First-principles data

formula; symmetry; theory; remark; net magnetic moment [μB per formula unit]
ZnTiN2; Pna21; DFT-r2SCAN; -; 0.00
Pb2FeTaO6; P4/mmm; DFT-PBE; other calculations of this phase find no net moment; 4.37